We ran HSE06 on YRbS₂ (space group P6₃/mmc, #194) (ε_biax = +2.25% in the (101̄0) plane) and found that its cell parameter along the c axis is 15.66 angstrom, its calculated density is 3.509 g cm⁻³, its mean NN distance is 2.914 angstrom, its shortest bond length from S to its first coordination sphere is 2.760 angstrom, its maximum first-shell bond length around sulfur is 2.794 angstrom and its (101̄0) out-of-plane strain is -1.234 %.
When MnNa₃H₆ (space group R3̄, #148) (ε_biax = -1.2% in the (112̄0) plane) is calculated with HSE06, the cell parameter along the c axis is 12.71 angstrom, the calculated density is 2.042 g cm⁻³, the mean NN distance is 1.835 angstrom, the shortest bond length from Na to its first coordination sphere is 2.167 angstrom, the maximum first-shell bond length around sodium is 3.111 angstrom and the (112̄0) out-of-plane strain is 0.687 %.
When ZnK₂Rb₂P₂ (space group R3̄m, #166) (uniaxial strain ∥ [11̄00]: +1.2%) is calculated with HSE06, the cell parameter along the c axis is 26.06 angstrom, the calculated density is 2.414 g cm⁻³, the mean NN distance is 2.861 angstrom, the shortest bond length from Zn to its first coordination sphere is 2.216 angstrom, the maximum first-shell bond length around zinc is 2.216 angstrom and the strain averaged over the two transverse directions is -0.272 %.
We ran r²SCAN+rVV10 on HgSiAsH (space group P3m1) (remark: doubtful: two programs disagree under rev-vdW-DF2) and found that its cell parameter along the c axis is 7.865 angstrom.